Compound  Symmetry  experiment  Method  Remark  Result
Dy<sub>2</sub>NiO<sub>6</sub>Re  P2<sub>1</sub>/c, #14  -  r2SCAN+U  4f moments left out  largest local moment 1.64 μB; magnetisation μ<sub>0M</sub> 0.10 T; magnetic energy difference ΔE = E<sub>other</sub> − E<sub>FM</sub> (lowest-energy other order) -79 meV per magnetic atom
Li2MnCrO4  C2/c  -  r²SCAN  -  largest local moment 3.22 μB; magnetisation μ<sub>0M</sub> 0.00 T; magnetic energy difference ΔE = E<sub>other</sub> − E<sub>FM</sub> (lowest-energy other order) -69 meV per magnetic atom
rock-salt MnO  Fm-3m  ordered moment 4.892 μB (for Mn, bulk)  HSE06  -  largest local moment 4.25 μB; magnetisation μ<sub>0M</sub> 0.00 T; magnetic energy difference ΔE = E<sub>other</sub> − E<sub>FM</sub> (lowest-energy other order) -89 meV per magnetic atom
CoPSc<sub>2</sub>  Amm2, #38  -  r²SCAN  -  largest local moment 1.23 μB; magnetisation μ<sub>0M</sub> 0.00 T; Fermi-level spin polarization magnitude 0.00 %; magnetic energy difference ΔE = E<sub>other</sub> − E<sub>FM</sub> (lowest-energy other order) -16 meV per magnetic atom